DFT results

Calculations on La6S3Sb2Si (space group C2/m) with r2SCAN+rVV10 yield an E_above_hull of 56 meV per atom, an atomization energy per atom of 5.59 eV/atom, a N(EF) of 0.36 per eV per atom, a band value of the electronic specific heat coefficient of 10.3 mJ/(mol K²), a ρ_calc of 5.67 g/cm^3 and a ΔHf (incl. SOC) of -1.843 eV/atom.